{"compound": "tetragonal PdHo2BaO5", "space_group": "P4/mbm, No. 127", "method": "r²SCAN", "phonon free energy at 50 K [meV atom⁻¹]": 52, "phonon free energy at 100 K [meV atom⁻¹]": 50, "phonon free energy at 200 K [meV atom⁻¹]": 36, "phonon free energy at 298 K [meV atom⁻¹]": 14, "phonon free energy at 600 K [meV atom⁻¹]": -92, "phonon free energy at 1000 K [meV atom⁻¹]": -290}
{"compound": "Gd11Ni4In9", "space_group": "Cmmm", "method": "r²SCAN", "partial DOS of Gd 5d states at EF per eV and Gd atom": 0.52, "partial DOS of Gd 4f states at EF per eV and Gd atom": 0.034, "partial DOS of Ni 3d states at EF per eV and Ni atom": 0.24, "partial DOS of In 5s states at EF per eV and In atom": 0.029, "partial DOS of In 5p states at EF per eV and In atom": 0.29}
{"compound": "monoclinic RbSbOSe", "space_group": "Cc, No. 9", "method": "r2SCAN+rVV10", "2p-projected electron count per O site in the occupied bands": 5.0, "centroid of the occupied O 2p PDOS (E_VBM = 0) [eV]": -3.66, "4p-projected electron count per Se site in the occupied bands": 4.8, "centroid of the occupied Se 4p PDOS (E_VBM = 0) [eV]": -1.17}
{"compound": "hexagonal ordered NbAs0.4P0.6", "space_group": "P-6m2, No. 187", "method": "GGA-PBEsol", "wavenumber of the lowest-lying optical phonon at the Brillouin zone centre (negative if imaginary) [cm^-1]": 95.12}
{"compound": "tetragonal Pd2Ti", "space_group": "I4/mmm, No. 139", "system": "+3% uniaxial strain along [100], other dimensions held", "method": "PET-OMAD-S (machine-learned potential)", "wavenumber of the lowest-lying optical phonon at the Brillouin zone centre (negative if imaginary) [cm^-1]": 128.7}
{"compound": "interface of Al0.5Ga0.5As0.625P0.375 with In0.125Ga0.875As0.625P0.375, pseudomorphic on GaAs(110)", "method": "HSE06 + spin-orbit coupling", "conduction band discontinuity ΔEc (positive if higher in In0.125Ga0.875As0.625P0.375) [eV]": -0.208, "valence band discontinuity ΔEv (positive if higher in Al0.5Ga0.5As0.625P0.375) [eV]": -0.281, "theoretical energy gap of Al0.5Ga0.5As0.625P0.375 [eV]": 1.970, "theoretical energy gap of In0.125Ga0.875As0.625P0.375 [eV]": 1.481}
{"compound": "NpTeCl", "space_group": "Pmmn", "method": "HSE", "theoretical minimum direct band gap [eV]": 2.17}
{"compound": "triclinic Ni3Cs4O6", "space_group": "P-1, No. 2", "method": "HSE", "maximum absolute site-projected moment within Ni spheres [Bohr magnetons]": 0.81, "maximum absolute site-projected moment within O spheres [Bohr magnetons]": 0.11}
{"compound": "monoclinic BaNaBSe3", "space_group": "C2/m, No. 12", "method": "r2SCAN+rVV10", "hole effective mass along the b axis [m_e]": 0.45, "hole effective mass mh* at 3° from [100] [m_e]": 0.68, "effective hole mass along a direction tilted 3° from the normal to the a–b plane [m_e]": 19}
{"compound": "Cmcm BaZnOS(010) on F-43m InP(100)", "method": "r2SCAN+rVV10", "work of interfacial separation [J/m^2]": 0.473, "closest atomic contact across the interface [Å]": 2.66, "interface dipole potential [eV]": -0.681}
{"compound": "tetragonal ZnCu4NiMg2", "space_group": "P4/mmm, No. 123", "method": "r²SCAN", "partial DOS of Ni 3d states at EF per eV and Ni atom": 0.71, "partial DOS of Cu 3d states at EF per eV and Cu atom": 0.086, "partial DOS of Zn 3d states at EF per eV and Zn atom": 0.005}
{"compound": "monoclinic Mg3Gd4CaLi3NaSi4O16F8", "space_group": "C2, No. 5", "method": "an estimate of Ce³⁺'s light (r2SCAN+U ΔSCF and a learned potential's force constants, scaled to measurement)", "estimated Ce³⁺ 5d–4f photoluminescence (PL) energy [eV]": 2.33}
{"compound": "monoclinic NiY2", "space_group": "C2/m, No. 12", "method": "r²SCAN", "net magnetization [μB/atom]": 0.18}
{"compound": "KZnUN3", "space_group": "P21/m", "method": "r²SCAN", "E_above_hull [meV atom⁻¹]": 48, "cohesive energy of the solid [eV per atom]": 4.52, "crystallographic density Dx [g/cc]": 6.21, "E_form (SOC) [eV per atom]": -0.857}
{"compound": "tetragonal Ca2Cs3I2Cl5", "space_group": "I4/mmm, No. 139", "method": "DD-r2SCANH with spin-orbit coupling", "energy by which the lowest direct gap exceeds the band gap with the DD-r2SCANH functional [eV]": 0.00}
{"compound": "monoclinic SnCs2S14", "space_group": "P2_1/c, No. 14", "method": "r2SCAN+rVV10", "electron band mass [m_e]": 1.80}
{"compound": "CoRh2Al4", "space_group": "P4/mmm", "method": "r²SCAN", "elastic constant C11 [GPa]": 282, "elastic constant C12 [GPa]": 76.2, "elastic constant C13 [GPa]": 117, "elastic constant C33 [GPa]": 248, "elastic constant C44 [GPa]": 80.3, "elastic constant C66 [GPa]": 51.8}
{"compound": "tetragonal CaSr2PN", "space_group": "P4/mmm, No. 123", "system": "p-type transport", "method": "r2SCAN + spin-orbit coupling", "remark": "The undoped crystal's own electrons and holes change the coefficient by 10 μV/K or more up to 10¹⁹ per cm³ at 900 K, and the second set's often at heavier doping and lower temperature too. Those values hang on the gap, and on giving electrons and holes the same relaxation time. r2SCAN usually makes a gap too narrow. HSE06 gives these bands a gap of 1.06 eV", "peak relaxation-time-normalized power factor at 300 K [×10¹⁰ W/(m K² s)]": 5.3, "peak relaxation-time-normalized power factor at 600 K [×10¹⁰ W/(m K² s)]": 19, "peak relaxation-time-normalized power factor at 900 K [×10¹⁰ W/(m K² s)]": 41}
{"compound": "Na4Er3YSe8", "space_group": "R-3m", "method": "r2SCAN+rVV10", "electron band mass [m_e]": 0.53}
{"compound": "tetragonal PtSrSb", "space_group": "I4_1md, No. 109", "method": "r2SCAN+rVV10", "magnitude of the Sb quadrupole coupling constant [MHz]": 49.5, "highest pure quadrupole resonance frequency of antimony [MHz]": 14.1}
{"compound": "triclinic AsS5F", "space_group": "P1, No. 1", "method": "r2SCAN+rVV10 and r2SCAN", "dimensionless Fröhlich coupling strength for electrons": 0.549, "stabilisation energy of the electron polaron [meV]": 15, "effective mass of the electron polaron [m_e]": 0.73, "hole Fröhlich parameter αh": 0.563, "E_bind of the hole polaron [meV]": 16, "m* (hole polaron) [m_e]": 0.81}
{"compound": "tetragonal Ga3ZnRh4Sr2", "space_group": "P-4m2, No. 115", "method": "r²SCAN", "bulk modulus B0 [GPa]": 104}
{"compound": "rhombohedral MoUCa2O6", "space_group": "R3, No. 146", "method": "HSE", "theoretical minimum direct band gap [eV]": 2.66}
{"compound": "monoclinic FeLaMg", "space_group": "C2/m, No. 12", "system": "at 2 GPa", "method": "PET-OMAD-S (machine-learned potential)", "atomic volume [A^3/atom]": 21.9}